At the PBEsol level, LiNO3 (lithium nitrate) (R-3c) shows an E_f of -1.10 eV per atom. Measurements on it find a formation enthalpy of -482.3 kJ/mol (trigonal, 298 K).